{"compound": "KGaS2", "space_group": "I-42d", "method": "DFT-LDA", "unit cell volume [Å³]": 379.2, "number of formula units Z": 4}
{"compound": "BeMg3Se2Te2", "space_group": "Pmm2", "method": "TM", "cell volume (8 atoms) [Å³]": 213.1}
{"compound": "Si4Ge3C", "space_group": "P-43m", "method": "MACE-MPA-0 (machine-learned potential)", "volume of the conventional unit cell [Å³]": 146.8, "number of formula units Z": 1}
{"compound": "In2GaAlSe6", "space_group": "R3", "method": "PET-OMAD-S (machine-learned potential)", "cell volume V (hexagonal axes, 30 atoms) [Å³]": 692.6, "volume per atom [Å³]": 23.09}
{"compound": "Fe7Pt", "space_group": "P4/mmm", "method": "EAM (force field)", "unit cell volume [Å³]": 92.53, "number of formula units Z": 1}
{"compound": "Ga3AsTe2Se", "space_group": "Pmm2", "method": "r2SCAN+rVV10", "unit cell volume (Z = 1) [Å³]": 189.6, "volume per atom [Å³]": 27.09}
{"compound": "Na2ZrTeSe2", "space_group": "C2/m", "method": "r2SCAN+rVV10", "volume of the conventional unit cell (Z = 4) [Å³]": 619.4}
{"compound": "Al3PAs2", "space_group": "Imm2", "method": "GFN1-xTB (tight binding)", "unit cell volume (12 atoms) [Å³]": 258.0, "volume per atom [Å³]": 21.50}
{"compound": "rhombohedral Sb", "method": "DFT (PBEsol)", "volume of the unit cell (hexagonal axes) [Å³]": 178.8, "number of atoms in the cell": 6}
{"compound": "MgAgAs-type ErPdSb", "method": "r2SCAN+D3", "volume of the unit cell (12 atoms) [Å³]": 272.4}
{"compound": "Ta3V2CN4", "space_group": "P3m1", "method": "PET-OMat-S (machine-learned potential)", "cell volume [Å³]": 101.9, "number of formula units Z": 1}
{"compound": "ScCu2", "space_group": "I4/mmm", "method": "SevenNet-l3i5 (machine-learned potential)", "unit cell volume [Å³]": 91.52, "number of formula units Z": 2, "volume per atom [Å³]": 15.25}
{"compound": "Ti2Co4Ga3", "space_group": "P-3m1", "method": "DFT (r2SCAN)", "conventional cell volume [Å³]": 115.3, "number of formula units Z": 1}
{"compound": "Au2FI", "space_group": "Amm2", "method": "PBE+D3(BJ)", "unit-cell volume (Z = 2) [Å³]": 170.1, "volume per atom [Å³]": 21.26}
{"compound": "AuGaAl", "space_group": "F-43m", "method": "PET-OMat-S (machine-learned potential)", "volume of the conventional unit cell [Å³]": 228.4, "number of atoms in the cell": 12}
{"compound": "Rb2NaLiCu2As2", "space_group": "Pm", "method": "PET-MAD-S 1.6 (machine-learned potential)", "volume of the unit cell [Å³]": 211.6, "number of formula units Z": 1, "volume per atom [Å³]": 26.45}
{"compound": "ZnO", "method": "DFT (PBEsol)", "unit-cell volume [Å³]": 47.44, "number of formula units Z": 2}
{"compound": "EuRhTeO6", "space_group": "P-31c", "method": "DFT (r2SCAN)", "unit-cell volume (18 atoms) [Å³]": 236.7}
{"compound": "ZrRuAl", "space_group": "Cmcm", "method": "DFT (r2SCAN)", "unit-cell volume [Å³]": 399.1, "number of formula units Z": 8, "volume per atom [Å³]": 16.63}
{"compound": "Bi4Se3S3", "space_group": "Pmc21", "method": "r2SCAN+D4", "cell volume V [Å³]": 536.4, "number of formula units Z": 2, "volume per atom [Å³]": 26.82}
{"compound": "LaLuV2O8", "space_group": "I-4m2", "method": "PET-MAD-S 1.6 (machine-learned potential)", "unit cell volume (Z = 2) [Å³]": 334.7}
{"compound": "U3PtP3", "space_group": "R3m", "method": "DFT (r2SCAN)", "unit-cell volume (hexagonal axes, Z = 3) [Å³]": 455.1}
{"compound": "CuIrF6", "space_group": "C2/c", "method": "DFT (r2SCAN)", "cell volume V (Z = 4) [Å³]": 386.2, "volume per atom [Å³]": 12.07}
{"compound": "W2MnPd9", "space_group": "P4/mmm", "method": "DFT (r2SCAN)", "volume of the unit cell (12 atoms) [Å³]": 179.4}